Simulation summary

r2SCAN+U gives rhombohedral MnIn2SnO6 in R-3 an average volume per atom of 13 Å3/atom.
r2SCAN+rVV10 gives triclinic C14H14O2S2 in P-1 a pressure coefficient of the band gap dE_g/dP of -94.7 meV/GPa, a computed bandgap volume deformation potential α_V of 1.09 eV, a computed rate of change of the minimum vertical gap with the natural logarithm of volume of 0.41 eV and a B of 11.5 GPa.
DFT (r2SCAN) predicts that Pt3Sn2Bi in Cmcm has an average volume per atom of 21 Å3/atom.
the RPA on the volume (on r2SCAN's orbitals) gives monoclinic Ag3GaI6 in C2 a RPA equilibrium volume of 36.41 Å3/atom.
r2SCAN shifted to the HSE06 gap with spin–orbit coupling gives Bi7ScTi6O24 in P1 a long-wavelength limit of the optical refractive index n_∞ of 2.38, an electronic part of the relative permittivity (ε_el) of 5.68, a real refractive index (589 nm) of 2.48, a Δn(λ → ∞) of 0.050, a birefringence Δn at 589 nm of 0.059 and an Abbe number (ν_d) of 20.
r2SCAN+U gives triclinic FeTi4(PO4)6 in P-1 a NN P–O separation of 1.51 Å, a NN Ti–O separation of 1.86 Å and a NN Fe–O separation of 2.16 Å.
DFT (r2SCAN) gives rhombohedral Sc2Mn2Ni15 in R-3m a D(E_F) of 0.87 per eV per atom.
r2SCAN+rVV10 gives orthorhombic Cs2SrBrCl3 in Immm an average volume per atom of 40 Å3/atom.
DFT (r2SCAN) gives Rb2ZrTe3O12 in R-3m an electron band mass of 0.50 m0.
DFT (r2SCAN) predicts that Ca2Al2O5 in Ima2 has an average volume per atom of 11 Å3/atom.
DFT (r2SCAN) predicts that orthorhombic CsSb(SO4)2 in P212121 has a 44 component of the elastic stiffness tensor in Voigt notation of 13.0 GPa, a 55 component of the elastic stiffness tensor in Voigt notation of 14.3 GPa and a 66 component of the elastic stiffness tensor in Voigt notation of 15.9 GPa.
r2SCAN0 gives orthorhombic Cs2ZnGe3Te8 in P212121 a computed energy band gap of 2.1 eV. In the lab, it shows a band gap of 1.07 eV (orthorhombic).
r2SCAN+rVV10 gives PbRuCl6 in C2/m an electron DOS effective mass of 15 m0, an effective density of states in the conduction band at room temperature of 1.5e+21 cm^-3, an E(next same-spin CB) − E(lowest CB) of 0.00 eV, a hole effective mass of 15 m0, a hole DOS effective mass of 14 m0 and a valence band effective density of states N_v at room temperature of 1.3e+21 cm^-3.
BEEF-vdW gives tetragonal MnPt5Fe2 in I4/mmm (remark: not the ground state) a magnetic moment of 1.5 μB per atom.
DFT-PBEsol predicts that monoclinic Cu2CdSnS2Se2 in Pc has an energy relative to the Fmm2 ordering of -2.184 meV/atom.
r2SCAN with HSE06's shift gives amorphous Zn0.55Sn0.45Ox (remark: a learned potential made the glass) an optical constant n at 633 nm of 2.077.
r2SCAN+U predicts that 8H-BaMnO3 in P63/mmc (at 600 K) has a lattice thermal conductivity κ_L in the a direction of 2.0 W m-1 K-1, a κ_L along b of 2.0 W m-1 K-1 and a lattice thermal conductivity along the c axis of 3.0 W m-1 K-1.
DFT (r2SCAN) gives monoclinic Y6PtSe5 in C2/m a mean Bader charge on yttrium atoms of 1.76 e, a mean Bader charge on platinum atoms of -2.82 e and a mean Bader charge on selenium atoms of -1.55 e.
DFT (r2SCAN) predicts that La2CuAg in Pmn21 has a computed energy band gap of 0.0 eV.
DFT (r2SCAN) gives the monoclinic RbCuCl3 (001) surface in C2/c (terminated by Cl over Cu and, on the other side, terminated by Rb over Cl) an average surface energy of 0.23 J/m^2 and a mean tensile surface stress averaged over in-plane directions of 0.2 N/m.
r2SCAN+rVV10 predicts that CaMgHgCl6 in P-31c has a mean Bader charge on calcium atoms of 1.62 e, a mean Bader charge on magnesium atoms of 1.74 e, a mean Bader charge on mercury atoms of 0.98 e and a mean Bader charge on chlorine atoms of -0.72 e.
DFT (r2SCAN) gives HfTi4S8 in R-3m (remark: metallic, and in good metals electrons carry most of the heat) a K/μ of 1.37, a speed of sound (longitudinal) of 5.89 km s⁻¹, a v_t of 3.58 km s⁻¹, an average speed of sound of 3.95 km s⁻¹, a Debye characteristic temperature of 443 K and a minimum lattice thermal conductivity of 1.0 W m-1 K-1.
r2SCAN+rVV10 predicts that orthorhombic Cs2Zn3GeP4 in C222 has an electron band mass of 0.28 m0.
DFT-PBEsol predicts that orthorhombic Pt10CuNi in Imm2 has a bulk elastic modulus of 265 GPa.